ThFeNi2Pt2 in Cmmm; DFT (r2SCAN); volume of the unit cell (12 atoms) 191.6 Å³
Mg3BN3 (magnesium boron nitride) in P4/mmm; TPSS; volume of the unit cell 75.75 Å³; number of formula units Z 1
RbPtO6I in P-31m; SevenNet-0 (machine-learned potential); volume of the unit cell 319.1 Å³; number of formula units Z 2
Nb3Tc4Ga2 in I4/mmm; DFT (PBEsol); volume of the unit cell 272.7 Å³; number of atoms in the cell 18
NaCa3Mn8Si8 in P4/mmm; DFT (PBEsol); volume of the unit cell 309.2 Å³; number of atoms in the cell 20; volume per atom 15.46 Å³
CdSn5Te6 in R3m; r2SCAN+rVV10; volume of the unit cell (hexagonal axes, 36 atoms) 1180 Å³
CuPt-ordered In2SbAs; DFT (PBE); volume of the unit cell (hexagonal axes) 396.3 Å³; number of atoms in the cell 12
Zr5Ge3 in I4/mcm; DFT (r2SCAN); volume of the unit cell 633.0 Å³; number of atoms in the cell 32; volume per atom 19.78 Å³
Ru2AlGa in P4/mmm; revTPSS; volume of the unit cell 53.13 Å³; number of atoms in the cell 4; volume per atom 13.28 Å³
Sc2In3YN6 in P3m1; hybrid DFT (HSE06); volume of the unit cell (12 atoms) 149.2 Å³
GeSb2Po2Se2 in R-3m; r2SCAN+D4; volume of the unit cell (hexagonal axes) 618.0 Å³; number of atoms in the cell 21; volume per atom 29.43 Å³
RbKOsO2F4 in Cm; SevenNet-l3i5 (machine-learned potential); volume of the unit cell 295.7 Å³; number of atoms in the cell 18
LiAlO2 in P63/mmc; PET-MAD-S 1.6+D3(BJ) (machine-learned potential); volume of the unit cell (Z = 2) 76.50 Å³
La2Se3 (lanthanum(III) selenide) in C2/m; DFT (r2SCAN); volume of the unit cell (20 atoms) 698.2 Å³
KSbO3-type La3Ir3O11; DFT (r2SCAN); volume of the unit cell 857.5 Å³; number of formula units Z 4
Ta2NbIr in Fm-3m; rVV10; volume of the unit cell 276.1 Å³; number of atoms in the cell 16